Computed values

DyMnFe (space group Imma), (211) surface by r²SCAN => surface energy γ 1.4 J/m²
tetragonal CaPt2Zn9 (space group I41/amd, no. 141) by r²SCAN => minimum Zn–Zn interatomic distance 2.56 Å, minimum platinum–zinc bond distance d_min 2.59 Å, minimum calcium–zinc bond distance d_min 3.30 Å
orthorhombic Sc2HfRh3Ge3 (space group Amm2, no. 38) by r²SCAN => interband ε2 at 0.5 eV 24, interband ε2 at 0.75 eV 19, interband ε2 at 1 eV 21, interband ε2 at 1.25 eV 22, interband ε2 at 1.5 eV 21, interband ε2 at 2 eV 14
tetragonal Ta4Nb3Rh (space group P4/mmm, no. 123) by r²SCAN => average atomic basin volume of tantalum from Bader analysis 17.5 Å^3, average atomic basin volume of niobium from Bader analysis 16.8 Å^3, average atomic basin volume of rhodium from Bader analysis 19.3 Å^3
orthorhombic Mg2Ru5B4 (space group Pbam, no. 55) by PBEsol => temperature coefficient of resistivity at 300 K 0.40 % per K, 77 K resistivity 3.5 μΩ cm, lowest 8 nm nanowire resistivity among the three axes at 300 K 26 μΩ cm, current-weighted average electron MFP ⟨ℓ⟩ at 300 K 6.5 nm, Drude scattering time τ at 300 K 17 fs, electronic thermal conductivity κe at 300 K estimated using the Wiedemann-Franz law 25 W/m·K
half-Heusler ZrRuTe by r²SCAN => longitudinal piezoelectric e constant maximised over direction 0.80 C/m2, maximum longitudinal piezoelectric strain constant 6.3 pC/N, maximum shear piezoelectric coefficient d 11.0 pC/N, magnitude of the hydrostatic piezoelectric coefficient dh 0.0 pC/N, effective g33 along the optimum direction 26.7 mV m/N, maximum thickness-mode electromechanical coupling coefficient k_t² 1.2 %
monoclinic Mg2CdZnSe4 (space group Cm, no. 8), (001) plane strained biaxially by -0.8% by r²SCAN => total energy per atom referenced to zero strain 0.746 meV atom⁻¹, mean in-plane stress σ∥ (positive = tensile) -0.579 GPa
orthorhombic CaAg2GeF8 (space group Cmmm, no. 65) by r²SCAN => volume 16 A^3/atom
SrAsF5 (space group Pbcm) by r²SCAN => splitting of the top two valence bands 0.00 eV
rhombohedral Hg2Mn3S2Te3 (space group R3m, no. 160) by r²SCAN (remark: not the ground state) => formation enthalpy -0.5 eV per atom
trigonal InAlWO6 (space group P-31c, no. 163) by r²SCAN => hull distance 12 meV atom⁻¹, cohesive energy 5.89 eV per atom, density 7.09 g/cm3, formation energy E_f calculated with spin–orbit coupling (SOC) -2.442 eV per atom
triclinic KHfCl14 (space group P1, no. 1) by r2SCAN+rVV10 => magnetic polarization J 0.025 T
orthorhombic Zn2CdS2Se (space group Cmc21, no. 36) by LDA => volume 21 A^3/atom
orthorhombic Sr2CuO3 (distrontium cuprate) (space group Immm, no. 71) by r²SCAN => dE_g/dP 2.3 meV/GPa, theoretical hydrostatic deformation potential of the gap (dE_g/dlnV) -0.24 eV, theoretical volume deformation potential of the minimum direct band gap -0.23 eV, logarithmic volume derivative of the magnetic moment 0.10, modulus of hydrostatic compression 106 GPa
hexagonal Hf2TaMn3 (space group P63/mmc, no. 194) by r²SCAN => Vzz(Hf) 3.94 ×10²¹ V/m², η of the EFG at Hf 0.18, size of the Hf NMR quadrupolar coupling CQ 321 MHz, highest zero-field quadrupole resonance frequency of the Hf nuclei 68.5 MHz, Vzz(Ta) -11.6 ×10²¹ V/m², η of the EFG at Ta 0.41
tetragonal LaMgNiSn2 (space group P4/nmm, no. 129) by r²SCAN => elastic constant C11 127 GPa, elastic constant C12 34.9 GPa, elastic constant C13 55.7 GPa, elastic constant C33 110 GPa, elastic constant C44 48.7 GPa, elastic constant C66 39.6 GPa
orthorhombic MgTlBi (space group Pnma, no. 62) by r2SCAN+rVV10 => formation enthalpy -0.2 eV per atom
monoclinic Ru2VO4F2 (space group P21/c, no. 14) by r2SCAN+U => site magnetic moment (max.) 1.61 μ_B, magnetic polarization J 0.00 T, energy gain of the FM state over the most stable alternative spin configuration -44 meV per magnetic atom
beta-silver gallium oxide by r²SCAN => peak center of the strongest Raman line 450 cm⁻¹, integrated intensity of the strongest Raman line as a percentage of the total 29, scattering efficiency of the most intense Raman band 600 ×10⁻⁹ per cm per sr, total Raman scattering efficiency S 2100 ×10⁻⁹ per cm per sr, isotropic average of the electronic dielectric tensor 4.77
orthorhombic CaCuC2 (space group Amm2, no. 38) by PBEsol => frequency of the lowest Γ-point optical mode (negative values denote imaginary frequencies) 202.3 cm⁻¹, electron-phonon coupling strength λ 0.515, conduction-electron mean free path at 300 K 4.968 nm
rhombohedral Tl2BaO2 (space group R-3m, no. 166) by DD-r2SCANH with spin-orbit coupling => bandgap difference (lowest direct − fundamental, DD-r2SCANH) 0.18 eV
a-O66.67Zr33.33, P incorporated on the O site (P_{O}), mean value for the sites sampled by HSE06 (remark: this method missed its lab check; a learned potential made the glass) => vertical CTL (0 → +1) vs. VBM 2.04 eV, vertical (Franck–Condon) 0 → +1 transition level below the CBM 3.17 eV, vertical CTL (0 → -1) vs. VBM 4.28 eV, vertical (Franck–Condon) 0 → -1 transition level below the CBM 0.93 eV, vertical CTL (-1 → 0) vs. VBM 1.74 eV, vertical (Franck–Condon) -1 → 0 transition level below the CBM 3.47 eV
orthorhombic SiO2 (silica) (space group C2221, no. 20), uniaxial strain ∥ [001]: +4.5%, transverse dimensions constant by PET-MAD-S 1.6 (machine-learned potential) (remark: doubtful: the cell's symmetry or starting geometry may have kept it from a lower structure) => total energy per atom referenced to zero strain 5.714 meV atom⁻¹, axial stress under uniaxial loading (tensile positive) 1.777 GPa
tetragonal MgGa2SiN4 (space group I-42m, no. 121), vacant Mg site (Va_{Mg}) by r2SCAN with HSE06 band edges (remark: further charges may be stable) => ZPL position for electron capture by a center of charge -1 2.12 eV, structural relaxation energy after a defect of charge -1 captures an electron 0.69 eV, average phonon energy for electron capture in charge state -1 73 meV, lower bound to the Huang-Rhys S factor for electron capture at a centre in charge state -1 9.5, classical CC-diagram barrier to nonradiative electron trapping by a defect of charge -1 0.73 eV, luminescence peak if a centre of charge -1 captures an electron radiatively 1.42 eV